{"formula": "La2Cu4AuSi3", "sg": "P-4m2", "xc": "r2SCAN", "electron occupation of the 5d subshell per gold atom": 9.6, "barycentre of the filled part of the Au 5d band referenced to the Fermi energy [eV]": -5.17, "electron occupation of the 3p subshell per silicon atom": 3.2, "barycentre of the filled part of the Si 3p band referenced to the Fermi energy [eV]": -2.92}